First-principles data

When TlGaUBr6 [P-31c] is calculated with r2SCAN+U, the magnetic moment per formula unit is 2.00 μB. We ran PBE on PdCo2 [P6_3/mmc] (remark: another spin order may be lower) and found that its magnetic moment per formula unit is 4.04 μB. We ran r2SCAN on VFeCo6 [P-6m2] (remark: doubtful; another spin order may be lower) and found that its magnetic moment per formula unit is 9.98 μB. We ran PBEsol on Sr4Al4Si4H3 [P3m1] and found that its magnetic moment per formula unit is 0.00 μB. When KNO3 [R3m] is calculated with HSE06, the magnetic moment per formula unit is 0.00 μB. We ran r2SCAN on Co8N [Fm-3m] and found that its magnetic moment per formula unit is 13.44 μB. When TiO2 [Pm-3m] is calculated with r2SCAN+rVV10, the magnetic moment per formula unit is 0.00 μB. When Fe3N2 [I4/mmm] is calculated with r2SCAN (remark: not the ground state), the magnetic moment per formula unit is 0.00 μB. When OsS2Br12 [C2/m] is calculated with r2SCAN+rVV10 (remark: another spin order may be lower), the magnetic moment per formula unit is 2.00 μB. When Sr2MnVO6 [Fm-3m] is calculated with PBE+U, the magnetic moment per formula unit is 0.00 μB. We ran r2SCAN+rVV10 on Y4Rh3PtBiTe3 [R3m] and found that its magnetic moment per formula unit is 0.00 μB. We ran r2SCAN on HfZnGa2 [P4/mmm] and found that its magnetic moment per formula unit is 0.00 μB.